With HSE06, we obtain for a (110)-oriented CaMg4La5 surface (P4/mmm) (11.1 Å film) a work function of 3.01 eV.
Calculations on the (1-11) surface of V9O17 (P-1) (ending in O (out of VO3) over V (out of V2O), O, half a plane of O, O, VO (out of VO3) and V) with r2SCAN yield a work function of 5.12 eV.
With r2SCAN, we obtain for a (100)-oriented Ta3SiN surface (Cmcm) (Ta3SiN-terminated, with Ta3SiN beneath) a work function of 3.99 eV.
Calculations on a (110)-oriented VIrBe4 surface (F-43m) with PBEsol yield a work function of 4.64 eV.